crystal, space group, case, theory, κ_L along a [W/mK], lattice thermal conductivity along the b axis [W/mK], κ_L along c [W/mK]
BaMgTe2O7, Ama2, at 300 K, r2SCAN, 5.8, 2.0, 3.9